With r²SCAN, we obtain for Mo substituting for Nb (14-fold site) in Ta4Nb3V (space group P4/mmm) (1 in 12) a density of states within about 0.4 eV of the Fermi level of 1.345 states/eV per atom.
With r²SCAN, we obtain for tetragonal V₅TiSb₂ (space group P4̄m2, tetragonal) a resistivity at 300 K of 96.6 μΩ cm.
With r²SCAN+rVV10, we obtain for a film of orthorhombic PbZrO₃(001) (distorted by relaxation) on β-Mo₂N(001) (remark: it rests on a soft mode; an idealized interface; this method failed its lab check) an inverse interface capacitance with relaxed ions of -0.1 m²/F and an added equivalent oxide thickness with relaxed ions of 0.0 Å.
Calculations on monoclinic AlPS₄ (space group C2/m, monoclinic) with r²SCAN+rVV10 yield an exfoliation energy of 16.4 meV/Å², an exfoliation energy of 54 meV/atom, a layer ionisation energy of 6.51 eV and a layer electron affinity of 3.96 eV.
With r²SCAN, we obtain for tetragonal Cu₃TiSi₂ (space group P4/nmm, tetragonal) (spin-orbit: if heavy) a phonon-limited resistivity at 300 K along the best direction of 11.94 μΩ cm, a ratio of the highest to the lowest resistivity by direction of 2.21, a phonon-limited resistivity at 77 K by Ziman's formula in r2SCAN, with any correction for spin-orbit coupling of 1.52 μΩ cm, a rise of the phonon-limited resistivity with temperature at 300 K in r2SCAN, with any correction for spin-orbit coupling of 0.397 % per K, a Drude lifetime of the electrons at 300 K in r2SCAN, with any correction for spin-orbit coupling of 18.6 fs and a plasma energy in r2SCAN, with any correction for spin-orbit coupling of 4.25 eV.
With r²SCAN, we obtain for orthorhombic Zn₂Hf₂Sc (space group Cmcm, orthorhombic) a formation energy of -0.22 eV/atom.
With r²SCAN with HSE06 band edges, we obtain for the point defect Mg_{Ba} in double perovskite MoMgBa₂O₆ (at the chemical potential limit most favorable to the defect) (remark: further charges may be stable) a formation energy with Fermi level in mid gap of 2.41 eV.
With PET-MAD-S 1.6 (machine-learned potential), we obtain for tetragonal MoNb₅ (space group P4/mmm, tetragonal) a shear modulus (Hill average) of 24.35 GPa, a Young's modulus (Hill average) of 68.40 GPa, an elastic constant C11 of 189.7 GPa, an elastic constant C12 of 85.19 GPa, an elastic constant C13 of 88.28 GPa and an elastic constant C33 of 173.8 GPa.
Calculations on cubic SnAu₂Na₃ (space group Fd3̄m, cubic) with r²SCAN yield a magnetic moment of 0.00 μB/atom.
Calculations on electron carriers in rhombohedral Cd₄MgS₅ (space group R3m, rhombohedral) with r²SCAN+SOC yield a Seebeck coefficient at 900 K (doping 1e+18 per cm³) of -426 μV/K, a Seebeck coefficient at 900 K (doping 1e+19 per cm³) of -234 μV/K and a Seebeck coefficient at 900 K (doping 1e+20 per cm³) of -80 μV/K.
With r²SCAN, we obtain for a nearest-neighbor O_{N}–Zn_{Ga} pair in wurtzite GaN a lowest energy found relative to the nearest pair (charge 0, 3.23 Å apart) of 0.43 eV, a lowest energy found relative to the nearest pair (charge 0, 3.73 Å apart) of 0.48 eV, a lowest energy found relative to the nearest pair (charge 0, 3.74 Å apart) of 0.48 eV and a lowest energy found relative to the nearest pair (charge 0, 4.54 Å apart) of 0.48 eV.
Calculations on AcZrNbO6 (space group P21/c) with PBE0 (remark: without LO-TO splitting) yield a highest zone-center phonon of 841 cm-1.
Calculations on orthorhombic C₃H₇NS (space group P2₁2₁2₁, orthorhombic) with r²SCAN+rVV10 shifted to the HSE06 gap yield an onset of direct absorption at 1 per μm of 4.23 eV, a calculated onset above band gap of 0.42 eV, an onset of direct absorption at 10 per μm of 4.48 eV, a direct absorption at 589 nm of 0.00 per μm and an efficiency of an ideal solar cell 0.5 μm thick by direct absorption of 0.1 %.
With r²SCAN, we obtain for CuAgZn6 (space group Pmm2) a volume of 14.0 Å³/atom.
With diffusion Monte Carlo on cohesion (with LDA's fixed nodes), we obtain for A-type Sc₂O₃ a cohesive energy by diffusion Monte Carlo of 6.90 eV per atom. Experimentally, Sc2O3 (Ia-3) has a cohesive energy of 7.07 eV per atom (heats of formation).
Calculations on orthorhombic W₅Ta (space group Cmmm, orthorhombic) with PBEsol (remark: without LO-TO splitting) yield a highest zone-center phonon of 219 cm-1.